crystal & symmetry & functional & result \\
\hline
HfTi2O6 & C2 & DFT-PBE & volume of the unit cell (18 atoms) 380.8 Å³; volume per atom 21.15 Å³ \\
PbMg2S3 & P3m1 & DFT-HSE06 & conventional cell volume (Z = 1) 157.6 Å³ \\